{"formula": "C24H38Si2", "sg": "P-1", "xc": "r²SCAN+rVV10", "average Bader volume of Si [Å³]": 4.7, "average Bader volume of C [Å³]": 10.9, "average Bader volume of H [Å³]": 6.8}
{"formula": "open-framework silicon (Si24)", "xc": "r2SCAN meta-GGA", "average Bader volume of Si [Å³]": 20.7}